DFT results

| Formula | Space group | System | Functional | mh* (G0W0, lightest direction) [m0] | Hole mass mh at the G_0W_0 level (max. over directions) [m0] | Assured DOS mass md* for holes from G₀W₀ [m0] | Hole complexity factor (G0W0) | Assured hole complexity factor (G0W0) |
|---|---|---|---|---|---|---|---|---|
| Ga2GeSe | P-4m2 | start: r²SCAN, carriers: holes | G0W0@r2SCAN | 0.27 | 0.51 | 0.29 | 0.9 | 0.9 |